Simulation summary

Ag2 Au1 Cu1 in P4/mmm / r2SCAN / product of resistivity and electron mean free path in the ab plane 8.273 10⁻¹⁶ Ω m² / out-of-plane (c-axis) ρλ product 9.460 10⁻¹⁶ Ω m²
Au2 Ru1 Ti1 in P4/mmm / r2SCAN / product of resistivity and electron mean free path in the ab plane 52.17 10⁻¹⁶ Ω m² / out-of-plane (c-axis) ρλ product 33.24 10⁻¹⁶ Ω m²
CaRuPtSi2 in I-4m2 / PBEsol / product of resistivity and electron mean free path in the ab plane 18.36 10⁻¹⁶ Ω m² / out-of-plane (c-axis) ρλ product 13.29 10⁻¹⁶ Ω m² / Poisson's ratio (Voigt–Reuss–Hill average) 0.245 / longitudinal acoustic velocity (polycrystalline average) 5.728 km s⁻¹ / speed of sound (shear waves, polycrystal) 3.330 km s⁻¹ / Debye characteristic temperature from elastic data 431.3 K
Hf3 Pd2 Ta1 in P4mm / PBEsol / product of resistivity and electron mean free path in the ab plane 15.55 10⁻¹⁶ Ω m² / Poisson's ratio (Voigt–Reuss–Hill average) 0.355 / longitudinal acoustic velocity (polycrystalline average) 4.004 km s⁻¹ / speed of sound (shear waves, polycrystal) 1.898 km s⁻¹ / Debye characteristic temperature from elastic data 240.7 K